Calculated properties

Compound	Space group	Functional	u_rms,∥c(Sr, 298 K) [Å]	Root mean square atomic displacement (Sr, ⊥ c, 298 K) [Å]	u_rms,∥c(Ni, 298 K) [Å]	Root mean square atomic displacement (Ni, ⊥ c, 298 K) [Å]	u_rms,∥c(O, 298 K) [Å]	Root mean square atomic displacement (O, ⊥ c, 298 K) [Å]
Ni5Sr6O15	No. 155	r²SCAN+U	0.093	0.081	0.063	0.067	0.084	0.088